DFT results

Task: estimate the PBEsol result for In3Al2As3Bi2 (space group R3m).
Answer: lowest optical phonon at the zone centre (negative if imaginary) 19.74 cm⁻¹